Compound; Symmetry; Case; Theory; Median mean free path Λ of thermal energy carriers [nm]; Median group velocity of heat-carrying phonons [km s⁻¹]; Median phonon lifetime (heat-carrying modes) [ps]
potassium magnesium hydride (K₂MgH₄); I4/mmm; T = 300 K; r2SCAN; 93; 3.2; 25
Er₂SiO₄Se; Pbcm; T = 600 K; r2SCAN; 6.2; 2.2; 3.2
SrBON; P21/c; at 300 K; r2SCAN; 22; 2.7; 7.5
gold indium sulfide (AuInS₂); P6₃/mmc; T = 300 K; r2SCAN; 67; 2.1; 33